First-principles data

Q: What does r²SCAN give for Zr2Ag2In in No. 65?
A: The stiffness matrix element C11 is 166 GPa, the stiffness matrix element C12 is 86.2 GPa, the stiffness matrix element C13 is 90.0 GPa, the stiffness matrix element C22 is 186 GPa, the stiffness matrix element C23 is 63.5 GPa and the stiffness matrix element C33 is 138 GPa.

Q: What does GGA-PBEsol give for AuAg5Zn6 in No. 12?
A: The cell volume per atom is 15.2 Å^3/atom.

Task: estimate the SevenNet-0 (machine-learned potential) result for TiV2RuN4 in No. 164 (remark: without LO-TO splitting).
Answer: highest optical phonon frequency at Γ 680 cm-1

Task: estimate the r²SCAN with HSE06 band edges result for the N_O defect in Ca2HfZrO6 in No. 14 (4e site (0.14, 0.2, 0.44)) (remark: further charges may be stable).
Answer: PL FWHM (300 K, electron capture, initial charge 0) 0.69 eV

Q: What does r²SCAN+rVV10 give for C8H12CoN2O4S in No. 26?
A: The effective density of states in the valence band at 300 K is 2.9e+20 cm⁻³, the energy separation to the next valence band of the same spin is 0.03 eV and the depth of the opposite-spin valence-band top below the VBM is 0.61 eV.

Task: estimate the r²SCAN+rVV10 with HSE06 band edges result for the V_O defect in Sn3O4 in No. 14 (4e site (0.23, 0.68, 0.5)) (remark: further charges may be stable).
Answer: zero-phonon line energy E_ZPL for capture of an electron by the defect with charge +1 1.64 eV, lattice reorganization energy λ (e⁻ capture, initial q = +1) 0.73 eV, avg. phonon energy (e⁻ capture at q = +1) 37 meV, classical nonradiative multiphonon (NMP) barrier for electron capture in charge state +1 0.28 eV, peak emission energy E_em for electron capture at charge +1 (if radiative) 0.91 eV and PL FWHM (300 K, electron capture, initial charge +1) 0.49 eV

Q: What does r²SCAN give for CsAcSSe in No. 160?
A: The static dielectric constant is 10.9.

Task: estimate the r²SCAN + spin-orbit coupling result for LaTe2 in No. 28 (remark: The undoped crystal's own electrons and holes change the coefficient by 10 μV/K or more up to 10²⁰ per cm³ at 300 K, up to 10²⁰ at 600 K and up to 10²⁰ at 900 K, and the second set's often at heavier doping and lower temperature too. Those values hang on the overlap, and on giving electrons and holes the same relaxation time. r2SCAN can close a real gap. HSE06 gives these bands no gap).
Answer: 300 K thermoelectric power (TEP) without doping 76 μV K⁻¹, 600 K thermoelectric power (TEP) without doping 75 μV K⁻¹ and 900 K thermoelectric power (TEP) without doping 72 μV K⁻¹

Task: estimate the r²SCAN result for HgCrIrO6 in No. 5.
Answer: bulk resistivity times mean free path along the axis where the product is largest 260 ×10⁻¹⁶ Ω m²

Q: What does r²SCAN give for Ca4In3Sn in No. 123?
A: The wavelength at the reflectance minimum is 500 nm and the R at the reflectance dip is 51 %.

Q: What does r²SCAN+rVV10 give for SiP in No. 12?
A: The stiffness matrix element C11 is 35.5 GPa, the stiffness matrix element C12 is 21.8 GPa, the stiffness matrix element C13 is 23.1 GPa, the stiffness matrix element C22 is 175 GPa, the stiffness matrix element C23 is 14.8 GPa and the stiffness matrix element C33 is 103 GPa.

Task: estimate the r²SCAN result for the SrZn2F6 (10-10) surface in No. 162 (terminated by a half layer of SrF2 over Zn, from the bulk band edges).
Answer: surface ionization potential (IP) 7.92 eV